DFT results

orthorhombic zirconium cobalt nitride (Zr4CoN2) [Cmcm, No. 63] was studied in DFT-r2SCAN, where its unit-cell volume (28 atoms) equals 420.6 Å³.

Within SG4, orthorhombic yttrium oxide (YO3) [Cmcm, No. 63] is found to have a cell volume (16 atoms) of 179.6 Å³.

beta-acetonitrile (C2H3N) was studied in HSE06+D3, where its volume of the conventional unit cell (24 atoms) equals 241.6 Å³.

Within revPBE, tetragonal strontium titanium lead oxide (Sr2TiPbO6) [P4/mmm, No. 123] is found to have a unit cell volume of 143.6 Å³ and a number of atoms in the cell of 10.

rhombohedral tantalum molybdenum carbide (Ta4MoC5) [R-3m, No. 166] was studied in DFT-PBEsol, where its unit-cell volume (hexagonal axes) equals 323.2 Å³, its number of atoms in the cell equals 30 and its volume per atom equals 10.77 Å³.

Within PBE+D3(BJ), rhombohedral ILuPTl [R3m, No. 160] is found to have a unit cell volume (hexagonal axes) of 359.7 Å³ and a number of atoms in the cell of 12.

Within OFR2, triclinic Ag2Cs2HfSSe3 [P1, No. 1] is found to have a cell volume V of 270.7 Å³, a number of formula units Z of 1 and a volume per atom of 30.07 Å³.

Within DFT-PBE, rhombohedral GdPt9 intermetallic [R-3m, No. 166] is found to have a conventional cell volume (hexagonal axes) of 1047 Å³, a number of formula units Z of 6 and a volume per atom of 17.45 Å³.

monoclinic C9H6F3NOS [P21, No. 4] was studied in r2SCAN+rVV10, where its unit cell volume equals 455.7 Å³ and its number of atoms in the cell equals 42.

hexagonal titanium nitride (TiN) [P-6m2, No. 187] was studied in DFT (LDA), where its unit-cell volume equals 18.59 Å³ and its number of atoms in the cell equals 2.

tetragonal cadmium mercury zinc telluride (CdHgZn2Te4) [P-42m, No. 111] was studied in DFT (LDA), where its volume of the unit cell equals 243.1 Å³ and its number of formula units Z equals 1.

Within DFT-PBEsol, tetragonal ScLa2Ga3 intermetallic [P4/mmm, No. 123] is found to have a unit cell volume (6 atoms) of 137.7 Å³.

rhombohedral Rh2PtTi4 intermetallic [R-3m, No. 166] was studied in DFT-r2SCAN, where its conventional cell volume (hexagonal axes, Z = 3) equals 338.9 Å³.

Within DFT-r2SCAN, rhombohedral Li8BaCd intermetallic [R-3m, No. 166] is found to have a unit cell volume (hexagonal axes) of 759.3 Å³, a number of formula units Z of 3 and a volume per atom of 25.31 Å³.

α-N4Si3 [P31c, No. 159] was studied in PET-OMat-S (machine-learned potential), where its unit cell volume equals 298.7 Å³ and its number of formula units Z equals 4.

rhombohedral lithium nickel oxide (LiNi3O6) [R3, No. 146] was studied in DFT-r2SCAN, where its volume of the unit cell (hexagonal axes, 30 atoms) equals 256.8 Å³.

orthorhombic molybdenum niobium tantalum carbide (MoNb2TaC4) [Pmmm, No. 47] was studied in DFT-PBEsol, where its unit cell volume equals 86.23 Å³, its number of formula units Z equals 1 and its volume per atom equals 10.78 Å³.

rhombohedral B2GdO6Sc [R-3, No. 148] was studied in DFT-r2SCAN, where its unit cell volume (hexagonal axes, Z = 3) equals 334.5 Å³.

Within DFT-r2SCAN, rhombohedral AsGaO3 [R3m, No. 160] is found to have a cell volume (hexagonal axes, 15 atoms) of 186.9 Å³ and a volume per atom of 12.46 Å³.

rhombohedral cesium lanthanum sulfide (CsLaS2) [R-3m, No. 166] was studied in PET-OMAD-S (machine-learned potential), where its volume of the unit cell (hexagonal axes, Z = 3) equals 377.1 Å³.

beta-quartz O2Si was studied in DFT-PBEsol, where its volume of the unit cell (9 atoms) equals 123.7 Å³.

Within r2SCAN+rVV10, triclinic rhodium tantalum oxide (RhTa13O34) [P-1, No. 2] is found to have a unit cell volume (Z = 1) of 563.5 Å³.

BaY3Ru [Pmma] was studied in DFT-PBEsol, where its cell volume V equals 315.3 Å³ and its number of formula units Z equals 2.

Within DFT-PBEsol, rhombohedral calcium mercury zinc sulfide (Ca2HgZnS4) [R3m, No. 160] is found to have a unit-cell volume (hexagonal axes, 24 atoms) of 621.6 Å³ and a volume per atom of 25.90 Å³.

Within PET-MAD-S 1.6 (machine-learned potential), trigonal palladium silver fluoride (PdAg2F6) [P-31m, No. 162] is found to have a conventional cell volume (Z = 1) of 127.9 Å³.

Within r2SCAN+U+rVV10, monoclinic potassium copper indium chloride (KCuInCl6) [C2, No. 5] is found to have a unit cell volume (18 atoms) of 482.0 Å³ and a volume per atom of 26.78 Å³.

Within PET-OMat-S (machine-learned potential), LaGe2 [I4/mmm] is found to have a conventional cell volume of 160.9 Å³ and a number of atoms in the cell of 6.

tetragonal F12Sb2Sr [P-4m2, No. 115] was studied in HSE06+D3, where its unit cell volume equals 254.2 Å³ and its number of atoms in the cell equals 15.

Within DFT-PBE, monoclinic potassium barium vanadium sulfide (KBaVS4) [P21/m, No. 11] is found to have a unit cell volume of 416.1 Å³, a number of formula units Z of 2 and a volume per atom of 29.72 Å³.

Within DFT-r2SCAN, tetragonal GeHHf2 [I4/mcm, No. 140] is found to have a volume of the unit cell (16 atoms) of 236.3 Å³.

Within DFT-r2SCAN, triclinic calcium titanium oxide (CaTi2O5) [P-1, No. 2] is found to have a volume of the conventional unit cell of 198.1 Å³, a number of atoms in the cell of 16 and a volume per atom of 12.38 Å³.

Within r2SCANh, Li2BaAs2 [I4/mmm] is found to have a unit cell volume (10 atoms) of 218.9 Å³.